Calculated properties

According to r2SCAN+rVV10, CaPt2Bi2 [P21/m] has a states at the Fermi level of 0.43 per eV per atom.